DFT results

| Compound | Symmetry | Method | Result |
|---|---|---|---|
| NaPaN2 (sodium protactinium nitride) | I4_1/amd, No. 141 | DFT (r2SCAN) | cell volume (16 atoms) 237.9 Å³ |
| Zr5Mn4Au intermetallic | P4/mmm, No. 123 | DFT (r2SCAN) | cell volume (10 atoms) 191.5 Å³; volume per atom 19.15 Å³ |